Computed values

Formula	Symmetry	Case	Method	Remark	Result	lab value
LiTl2AlF6	Fm-3m	-	DD-r2SCANH with spin-orbit coupling	-	calculated Eg 6.8 eV	-
HfGe3Se6S2	-	2D sheet	DFT-LDA	-	DOS within ~0.2 eV of EF 0.289 states/eV per atom	-
brannerite-type CdV2O6	C2/m	-	DFT (PBEsol)	-	static relative permittivity 22	-
ZnPd2Ca2	Immm	-	DFT (r2SCAN)	-	net spin moment 0.0 Bohr magnetons per atom	-
Au	Fm-3m	-1% biaxial strain in the (001) plane	PW91	-	DOS within ~0.2 eV of EF 0.291 states/eV per atom; mean Fermi velocity ⟨vF⟩ 13.33 10⁵ m/s; ħω_p (directional average) 8.747 eV; free-carrier plasma energy in the ab plane 8.746 eV; intraband plasma energy for polarisation parallel to the c axis 8.747 eV; directionally averaged resistivity–mean free path product 8.686 10⁻¹⁶ Ω m²	unstrained Au (Fm-3m): plasma energy = 8.6 eV (Drude fit to optical data), plasma energy = 9 eV (Drude, interband term separate), plasma energy = 8.7 eV
HfZrN2	P4/mmm	on the lattice of HfZrC2	DFT (PBEsol)	-	lowest q = 0 optical phonon frequency ν_opt (minus sign if imaginary) 161.4 cm-1; ρab (phonon-limited, 300 K) 15.99 μΩ cm; c-axis electron-phonon resistivity at 300 K 15.75 μΩ cm; electron-phonon coupling constant λ 0.847; conduction-electron mean free path at 300 K 4.473 nm	-
MoTaO4	P2_1/c	(001) surface, d_slab = 9.9 Å	DFT (r2SCAN)	doubtful: the cells may differ in a second way, such as a distortion that only some of them made, so their differences needn't come from the stated change	surface EA 5.2 eV	-
Cr4OS5	C2	-	DFT (r2SCAN)	-	V/N 16 Å³/atom	-
CuK2As	Cmcm	-	hybrid DFT (HSE06)	-	calculated Eg^dir 2.02 eV	-
Ti2PH2	P-3m1	-	DFT (r2SCAN)	-	V/N 11 Å³/atom	-
VPd2	Immm	-	PET-OMAD-S (machine-learned potential)	without LO-TO splitting	top zone-centre optical mode 234 cm-1	-
Mo2Cs3Br9	P-3m1	-	r2SCAN+rVV10	-	net spin moment 0.0 Bohr magnetons per atom	-
Si5Te8I2Br2	P1	-	r2SCAN+D4	-	ΔEf -0.2 eV atom⁻¹	-
WZrN	P4/nmm	-	DFT (PBEsol)	-	ρ0λ along c 14.51 10⁻¹⁶ Ω m²	-
WCrF6	I4/m	-	r2SCAN+U	-	net spin moment 0.0 Bohr magnetons per atom	-
MoK2S2	R-3	-	DFT (PBEsol)	-	theoretical density 3.27 g/cm³	-